DFT results

Within r²SCAN+rVV10, Be3ONF [R3m, no. 160] is found to have a unit cell volume (hexagonal axes) of 129.8 Å³ and a number of formula units Z of 3.
Within PET-OMat-S+D3(BJ) (machine-learned potential), fcc Ar is found to have a unit cell volume (4 atoms) of 156.6 Å³ and a volume per atom of 39.15 Å³.
Within HSE06, Cs2TlGaF6 [Fm-3m, no. 225] is found to have a unit cell volume (40 atoms) of 793.2 Å³.
VAsO5 [Pmn21] was studied in PET-OMat-S+D3(BJ) (machine-learned potential), where its unit cell volume equals 185.5 Å³ and its number of formula units Z equals 2.
Tl3La2HoS6 [C2/m, no. 12] was studied in r²SCAN+rVV10, where its unit cell volume (24 atoms) equals 664.1 Å³.
Within r²SCAN+rVV10, CuAl2Se4 [I-42m, no. 121] is found to have a unit cell volume of 320.9 Å³ and a number of atoms in the cell of 14.
Ti4CoGe3 [I4/mcm, no. 140] was studied in SevenNet-0 (machine-learned potential), where its unit cell volume equals 484.9 Å³, its number of formula units Z equals 4 and its volume per atom equals 15.15 Å³.
NaBO2 [P21/c] was studied in r2SCAN, where its unit cell volume equals 165.0 Å³ and its number of atoms in the cell equals 16.
Within PBE, TiSi [Cmmm, no. 65] is found to have a unit cell volume (Z = 2) of 58.40 Å³.
Within PET-OMat-S (machine-learned potential), HfTiNi2Sn2 [Pmn21, no. 31] is found to have a unit cell volume of 219.2 Å³ and a number of atoms in the cell of 12.
Within rev-vdW-DF2, VSeS [R-3m, no. 166] is found to have a unit cell volume (hexagonal axes, Z = 6) of 333.1 Å³.
Sm3Ga5SnO14 [P3] was studied in r2SCAN, where its unit cell volume equals 291.4 Å³, its number of formula units Z equals 1 and its volume per atom equals 12.67 Å³.
Within PBE+U, Ba2CaCr2O7 [Cmcm, no. 63] is found to have a unit cell volume (Z = 4) of 647.0 Å³ and a volume per atom of 13.48 Å³.
Within r2SCAN, TlAgCd2O4 [P4/mmm] is found to have a unit cell volume of 107.6 Å³, a number of formula units Z of 1 and a volume per atom of 13.45 Å³.
PtCu2 [Fm-3m, no. 225] was studied in PET-OMAD-S (machine-learned potential), where its unit cell volume (12 atoms) equals 186.9 Å³ and its volume per atom equals 15.58 Å³.
Within r²SCAN+rVV10, Cs3Pb2Br4Cl3 [Imm2, no. 44] is found to have a unit cell volume of 955.9 Å³ and a number of atoms in the cell of 24.
Within MS0, Ti3Mo2WB6 [C2, no. 5] is found to have a unit cell volume of 245.5 Å³, a number of formula units Z of 2 and a volume per atom of 10.23 Å³.
Within LAK, GaAl3As3Sb [Amm2, no. 38] is found to have a unit cell volume (16 atoms) of 406.5 Å³.
RuVO4 [Cmmm, no. 65] was studied in PBE, where its unit cell volume equals 122.9 Å³ and its number of formula units Z equals 2.
Within PBEsol, Sn2GeN4 [P21/m] is found to have a unit cell volume (Z = 2) of 212.1 Å³.
NbTiSb [P4/nmm, no. 129] was studied in PBEsol, where its unit cell volume equals 110.9 Å³ and its number of formula units Z equals 2.
Bi2Sb2S3Te3 [C2/m] was studied in optB88-vdW, where its unit cell volume equals 626.6 Å³ and its number of atoms in the cell equals 20.
Sb4Se3Te3 [Pm, no. 6] was studied in PBE+D3(BJ), where its unit cell volume (10 atoms) equals 288.9 Å³ and its volume per atom equals 28.89 Å³.
Within PBEsol, BeCdZnSe3 [Imm2, no. 44] is found to have a unit cell volume of 266.4 Å³ and a number of formula units Z of 2.
MgB2H8 [P-3m1, no. 164] was studied in LDA, where its unit cell volume (Z = 1) equals 91.46 Å³.
Within LDA, rock salt VN is found to have a unit cell volume of 66.22 Å³ and a number of formula units Z of 4.
SnSi2Ge3 [C222, no. 21] was studied in PET-OMat-S (machine-learned potential), where its unit cell volume equals 583.6 Å³ and its number of atoms in the cell equals 24.
Au [Fm-3m] was studied in LDA, where its unit cell volume equals 66.62 Å³ and its number of atoms in the cell equals 4.
BaMnSbAs [P4/nmm, no. 129] was studied in r2SCAN, where its unit cell volume equals 225.0 Å³, its number of formula units Z equals 2 and its volume per atom equals 28.13 Å³.
Within r²SCAN+rVV10, olivine-type CaYGaO4 is found to have a unit cell volume of 390.3 Å³ and a number of formula units Z of 4.
Rh2SnTe [P21/c, no. 14] was studied in r²SCAN+rVV10, where its unit cell volume (Z = 8) equals 610.9 Å³.
YSe [P63/mmc, no. 194] was studied in r2SCAN, where its unit cell volume equals 97.56 Å³ and its number of atoms in the cell equals 4.